{"compound": "trigonal GeO2(10-10) on a hexagonal WN(0001) substrate", "method": "r²SCAN+rVV10", "remark": "this method missed its lab check", "total (electronic + ionic) dielectric constant of the film's bulk phase along the interface normal": 6.02, "bulk-crystal electronic permittivity of the film material in the film's out-of-plane direction": 2.99}